TlMnFe2Cl8 (space group P1); r2SCAN+U+rVV10; magnetisation 0.15 T
InB3Sb4 (space group Cm, monoclinic); GGA-PBEsol; lowest optical phonon at the zone centre (negative if imaginary) 30.13 cm⁻¹